Computed values

We ran PBEsol+D3(BJ) on neon (Ne) in Im-3m and found that its unit cell volume is 43.88 Å³ and its number of atoms in the cell is 2.

When wurtzite cadmium oxide is calculated with SevenNet-0 (machine-learned potential), the unit cell volume is 68.11 Å³ and the number of formula units Z is 2.

When Zr₃TiCo₄Sb₄ in P-43m is calculated with PBEsol, the volume of the unit cell (12 atoms) is 213.4 Å³.

When ScAg₅ in P4/mmm is calculated with LDA, the unit cell volume (Z = 1) is 101.2 Å³.

When Sr₄CaZn in P4/mmm is calculated with PBEsol, the unit-cell volume is 249.4 Å³ and the number of atoms in the cell is 6.

We ran r2SCAN on Co₂Ni₇ in P-31m and found that its conventional cell volume is 94.86 Å³ and its number of formula units Z is 1.

We ran EAM (force field) on Co₄NiCu in P-6 and found that its unit-cell volume (Z = 1) is 67.26 Å³.

When Ba₃SrBi₂O₉ in P-3m1 is calculated with r2SCAN, the conventional cell volume (Z = 1) is 250.3 Å³.

When NiAs-type magnesium telluride in P6₃/mmc is calculated with r²SCAN+D3(BJ)-ATM, the unit cell volume is 103.5 Å³, the number of formula units Z is 2 and the volume per atom is 25.88 Å³.

When Ba₃Sr₄Ca in Immm is calculated with r2SCAN, the unit cell volume (16 atoms) is 952.2 Å³.

When Ce2Co3Si5 in Ibam is calculated with r2SCAN, the volume of the unit cell (Z = 4) is 605.6 Å³.

We ran HSE06+D3 on Hf5S5Se3Te2 in Cm and found that its conventional cell volume is 758.1 Å³ and its number of formula units Z is 2.

When wurtzite GaSb in P63mc is calculated with r2SCAN, the volume of the unit cell is 115.3 Å³, the number of formula units Z is 2 and the volume per atom is 28.82 Å³.

We ran PBEsol on Ti₂TcCoB₂ in P2₁/m and found that its unit cell volume is 130.7 Å³ and its number of formula units Z is 2.

When Zr₂NbMoN₄ in Pmm2 is calculated with MS-PBEl, the unit cell volume is 89.24 Å³ and the number of formula units Z is 1.

When silver bismuth selenide (AgBiSe₂) in P4/mmm is calculated with LDA, the cell volume V is 94.55 Å³ and the number of formula units Z is 1.

We ran vdW-DF2 on TiCuSb in I4/mmm and found that its unit cell volume (Z = 4) is 231.6 Å³.

When Ca2ScPt7P3 in I-4m2 is calculated with HSE06, the conventional cell volume is 440.8 Å³ and the number of formula units Z is 2.

We ran EAM (force field) on Fe3Al in Fm-3m and found that its cell volume V (16 atoms) is 200.6 Å³.

When NdFeNi₄ in P-6m2 is calculated with MACE-MPA-0 (machine-learned potential), the unit cell volume is 86.82 Å³, the number of formula units Z is 1 and the volume per atom is 14.47 Å³.

We ran PET-MAD-S 1.6+D3(BJ) (machine-learned potential) on InB₃N₂P₂ in P2₁/m and found that its conventional cell volume (Z = 2) is 223.6 Å³ and its volume per atom is 13.98 Å³.

When CdI2-type hafnium diselenide is calculated with PBE+D3(BJ), the cell volume V is 72.63 Å³, the number of formula units Z is 1 and the volume per atom is 24.21 Å³.

We ran r2SCAN on SrZrP2 in R-3m and found that its unit cell volume (hexagonal axes) is 277.3 Å³ and its number of atoms in the cell is 12.

When SiBO3 in R-3c is calculated with PBE, the volume of the unit cell (hexagonal axes, 30 atoms) is 272.1 Å³.

We ran r²SCAN+rVV10 on Ag₂SbBr₅ in Cm and found that its volume of the unit cell (16 atoms) is 501.1 Å³ and its volume per atom is 31.32 Å³.

We ran PBEsol on silicon carbide (SiC) in Imm2 and found that its cell volume V is 185.4 Å³, its number of atoms in the cell is 16 and its volume per atom is 11.59 Å³.

When RbCuZrS₃ in Cmcm is calculated with r²SCAN+rVV10, the conventional cell volume (Z = 4) is 533.0 Å³.

When rhombohedral bismuth is calculated with PW91, the cell volume (hexagonal axes, 6 atoms) is 221.7 Å³ and the volume per atom is 36.94 Å³.

When silica (SiO₂) in C2 is calculated with rigid-ion Morse (force field), the volume of the unit cell is 428.5 Å³ and the number of formula units Z is 8.

We ran r2SCAN on In₂SiO₅ in P2₁/c and found that its conventional cell volume is 370.9 Å³ and its number of formula units Z is 4.

When K₂WO₂F₄ in C2/m is calculated with r²SCAN0+SOC, the unit cell volume (Z = 2) is 269.0 Å³.

We ran r2SCAN on Pd7Cu in Fm-3m and found that its volume of the unit cell is 465.9 Å³ and its number of atoms in the cell is 32.